Computed values

Within r2SCAN, Mo4NiH5 (I4/m) is found to have a unit cell volume of 165.8 Å³ and a number of formula units Z of 2.
MgCu2SiS2Se2 (Fmm2) was studied in r2SCAN, where its unit cell volume (32 atoms) equals 644.4 Å³ and its volume per atom equals 20.14 Å³.
InAlGa2P4 (Amm2) was studied in PET-OMAD-S (machine-learned potential), where its cell volume equals 343.6 Å³ and its number of formula units Z equals 2.
Within SG4, ScY3O6 (#148) is found to have a unit cell volume (hexagonal axes, 60 atoms) of 832.4 Å³ and a volume per atom of 13.87 Å³.
Within r2SCAN+U+rVV10, MnSbF8 (#2) is found to have a volume of the unit cell (Z = 2) of 255.4 Å³ and a volume per atom of 12.77 Å³.
Within LDA, Cu3AsS2Se2 (C2) is found to have a cell volume (Z = 2) of 309.7 Å³.
Hf3B2N (#164) was studied in r2SCAN, where its volume of the conventional unit cell equals 78.65 Å³ and its number of atoms in the cell equals 6.
CuNa2KO2 (#139) was studied in AM05, where its conventional cell volume (12 atoms) equals 198.9 Å³ and its volume per atom equals 16.58 Å³.
Within r2SCAN, NiCo5 (#8) is found to have a volume of the conventional unit cell (12 atoms) of 127.6 Å³.
Ti6N5 (P63/mcm) was studied in r2SCAN, where its cell volume (22 atoms) equals 229.9 Å³.
TaSi2C3 (#119) was studied in MS-B86bl, where its conventional cell volume (12 atoms) equals 140.9 Å³.
Within HSE06, PtRu2 (#187) is found to have a conventional cell volume (Z = 2) of 83.22 Å³.